Calculated properties

compound; theory; shortest interatomic distance across the interface [Å]; dipole-induced potential shift at the interface [eV]
CdTe(110) [F-43m] with a Pd3Te2(010) [Cmcm] overlayer; r2SCAN+rVV10; 2.67; 0.0578
GdInO3(11-20) [P63cm] with a Ti2O(01-11) [P-3m1] overlayer; r2SCAN+rVV10; 1.91; 0.21